Computed values

According to r2SCAN meta-GGA, Al₃CuEr₃Si₂ in P-62m (remark: 4f moments left out) has a magnetic moment of 0.00 μB per formula unit.